Computed values

DFT (r2SCAN) predicts that ErMn2Si2 (I4/mmm, tetragonal) has a unit cell volume of 154.9 Å³ and a number of formula units Z of 2.